Task: estimate the r2SCAN+rVV10 result for K4W2OCl10 (I4/mmm).
Answer: calculated density 3.43 g cm⁻³, energy relative to the most stable decomposition products -26 meV per atom and cohesion energy 3.97 eV/atom

Task: estimate the DFT (r2SCAN) result for tetragonal Lu1 Pb3 (I4/mmm, tetragonal).
Answer: calculated density 11.67 g cm⁻³, energy relative to the most stable decomposition products 55 meV per atom, cohesion energy 3.40 eV/atom and DOS(E$_{F}$) 0.61 per eV per atom

Task: estimate the DFT (r2SCAN) result for tetragonal N2 Sr1 V1 (P4/nmm, tetragonal) (no spin).
Answer: calculated density 5.06 g cm⁻³, cohesion energy 5.21 eV/atom and DOS(E$_{F}$) 0.77 per eV per atom

Task: estimate the r2SCAN+U result for rhombohedral F6 Fe1 Hg3 (R$\bar{3}$, rhombohedral).
Answer: calculated density 6.91 g cm⁻³ and energy relative to the most stable decomposition products 97 meV per atom